Simulation summary

Within r2SCAN+rVV10 with HSE06 band edges, Te-site F (FTe) in Cu2InAlTe4 (space group I-42m) (in the growth that favours it most) is found to have an energy of defect formation with the Fermi level at the gap centre of 2.37 eV.
Within r2SCAN with HSE06 band edges, O-site F (FO) in post-perovskite MgGeO3 (space group Cmcm) (site 4c at 0 0.92 0.25, in the growth that favours it most) (remark: further charges may be stable) is found to have an energy of defect formation with the Fermi level at the gap centre of 0.06 eV.
Within r2SCAN with HSE06 band edges, Sn-site Sb (SbSn) in MgSnP2 (space group I-42d) (in the growth that favours it most) is found to have an energy of defect formation with the Fermi level at the gap centre of 1.01 eV.
Within r2SCAN with HSE06 band edges, a Se self-interstitial (Se_i) in MgZn3Se4 (space group I-42m) (in the growth that favours it most) is found to have an energy of defect formation with the Fermi level at the gap centre of 1.88 eV.
Ag-site Sr (SrAg) in Ag2HgSnTe2S2 (space group C2) (in the growth that favours it most) was studied in r2SCAN+rVV10 with HSE06 band edges, where its energy of defect formation with the Fermi level at the gap centre equals 1.10 eV.
Within r2SCAN+rVV10 with HSE06 band edges, Eu on Sn's site in Cs2Sn(NH2)6 (space group P-3) (in equilibrium with the phases into which the crystal would decompose) (remark: further charges may be stable) is found to have an energy of defect formation with the Fermi level at the gap centre of 1.02 eV.
Within r2SCAN with HSE06 band edges, Zr-site Al (AlZr) in BaZrN2 (space group P4/nmm) (in the growth that favours it most) is found to have an energy of defect formation with the Fermi level at the gap centre of 1.88 eV.
A missing Ba atom (VBa) in Ba3Ti2O7 (space group Fmm2) (site 8c at 0 0.18 0.0, in the growth that favours it most) was studied in r2SCAN with HSE06 band edges (remark: further charges may be stable), where its energy of defect formation with the Fermi level at the gap centre equals 1.33 eV.
O-site N (NO) in YCoO3 (space group Pnma) (site 8d at 0.2 0.55 0.69, in equilibrium with the phases into which the crystal would decompose) was studied in r2SCAN with HSE06 band edges, where its energy of defect formation with the Fermi level at the gap centre equals 3.94 eV.
Within r2SCAN with HSE06 band edges, As-site Ge (GeAs) in LaAs2 (space group Cc) (site 4a at 0.31 0.03 0.68, in the growth that favours it most) is found to have an energy of defect formation with the Fermi level at the gap centre of 0.93 eV.
Within r2SCAN with HSE06 band edges, B-site Be (BeB) in BaHf(BO3)2 (space group R-3c) (in the growth that favours it most) (remark: further charges may be stable) is found to have an energy of defect formation with the Fermi level at the gap centre of 0.12 eV.
Within r2SCAN with HSE06 band edges, S vacancy in Mg4P6N12S (space group I-43m) (in the growth that favours it most) (remark: further charges may be stable) is found to have an energy of defect formation with the Fermi level at the gap centre of 1.56 eV.
Within r2SCAN+rVV10 with HSE06 band edges, Zn-site Fe (FeZn) in Zn5Te4S (space group Imm2) (site 2a at 0 0 0, in the growth that favours it most) is found to have an energy of defect formation with the Fermi level at the gap centre of 0.20 eV.
La vacancy in LaCuS2 (space group P21/c) (in the growth that favours it most) was studied in r2SCAN with HSE06 band edges (remark: further charges may be stable), where its energy of defect formation with the Fermi level at the gap centre equals 0.97 eV.
Li on Ca's site in CaSiN2 (space group Pbca) (site 8c at 0.24 0.51 0.57, in the growth that favours it most) was studied in r2SCAN with HSE06 band edges (remark: further charges may be stable), where its energy of defect formation with the Fermi level at the gap centre equals -0.23 eV.
Ni on Ga's site in GaAlP2 (space group P-4m2) (in the growth that favours it most) was studied in r2SCAN with HSE06 band edges, where its energy of defect formation with the Fermi level at the gap centre equals 1.60 eV.
Within r2SCAN with HSE06 band edges, Be-site Ga (GaBe) in BeSeO3·H2O (space group P2_12_12_1) (in the growth that favours it most) (remark: further charges may be stable) is found to have an energy of defect formation with the Fermi level at the gap centre of 1.73 eV.
Antisite Ca on the Sr sublattice (CaSr) in Sr4CaO5 (space group I4/m) (in the growth that favours it most) was studied in r2SCAN with HSE06 band edges, where its energy of defect formation with the Fermi level at the gap centre equals 0.15 eV.
Within r2SCAN+rVV10 with HSE06 band edges, Y-site Tm (TmY) in YScSe3 (space group C2/m) (in the growth that favours it most) is found to have an energy of defect formation with the Fermi level at the gap centre of 0.04 eV.
Y on Sr's site in SrLa2S2F4 (space group I4/mmm) (in the growth that favours it most) was studied in r2SCAN with HSE06 band edges (remark: further charges may be stable), where its energy of defect formation with the Fermi level at the gap centre equals -1.02 eV.
Mg on In's site in CdInSbTe (space group R3m) (in the growth that favours it most) was studied in r2SCAN+rVV10 with HSE06 band edges, where its energy of defect formation with the Fermi level at the gap centre equals 0.69 eV.
Within r2SCAN with HSE06 band edges, a missing O atom (VO) in WMoO6 (space group Amm2) (site 4e at 0.5 0.24 0.34, in the growth that favours it most) (remark: further charges may be stable) is found to have an energy of defect formation with the Fermi level at the gap centre of -0.55 eV.
N on Se's site in ScSbSe3 (space group P21/m) (site 2e at 0.78 0.25 0.51, in the growth that favours it most) was studied in r2SCAN+rVV10 with HSE06 band edges, where its energy of defect formation with the Fermi level at the gap centre equals 1.49 eV.
Within r2SCAN+rVV10 with HSE06 band edges, antisite Ge on the O sublattice (GeO) in inverse perovskite Sr3GeO (space group Pnma) (in the growth that favours it most) (remark: further charges may be stable) is found to have an energy of defect formation with the Fermi level at the gap centre of 3.46 eV.
Within r2SCAN+rVV10 with HSE06 band edges, Zr-site Nb (NbZr) in CsKZrS3 (space group C2/c) (in the growth that favours it most) is found to have an energy of defect formation with the Fermi level at the gap centre of 0.48 eV.
Ca-site Er (ErCa) in Ca5(BO3)3F (space group Cm) (site 4b at 0.11 0.38 0.29, in the growth that favours it most) was studied in r2SCAN with HSE06 band edges, where its energy of defect formation with the Fermi level at the gap centre equals -0.51 eV.
Within r2SCAN with HSE06 band edges, Er on Sn's site in Ti2SnO6 (space group P-31m) (in the growth that favours it most) (remark: further charges may be stable) is found to have an energy of defect formation with the Fermi level at the gap centre of 0.45 eV.
Se-site As (AsSe) in Ba2P2Se6 (space group P2_1/c) (site 4e at 0.33 0.52 0.26, in the growth that favours it most) was studied in r2SCAN+rVV10 with HSE06 band edges, where its energy of defect formation with the Fermi level at the gap centre equals 1.14 eV.
Within r2SCAN with HSE06 band edges, Ga-site Si (SiGa) in InGa7O12 (space group P-1) (site 2i at 0.42 0.41 0.79, in the growth that favours it most) is found to have an energy of defect formation with the Fermi level at the gap centre of -1.00 eV.
Interstitial Ca in CaGeO3 (space group P-1) (in the growth that favours it most) was studied in r2SCAN with HSE06 band edges, where its energy of defect formation with the Fermi level at the gap centre equals 1.62 eV.
Ca vacancy in Ca3Si8P14 (space group P21/c) (site 4e at 0.33 0.15 0.83, in the growth that favours it most) was studied in r2SCAN with HSE06 band edges (remark: further charges may be stable), where its energy of defect formation with the Fermi level at the gap centre equals 1.32 eV.
Within r2SCAN with HSE06 band edges, antisite N on the W sublattice (NW) in YWN3 (space group C2/c) (in the growth that favours it most) is found to have an energy of defect formation with the Fermi level at the gap centre of 6.56 eV.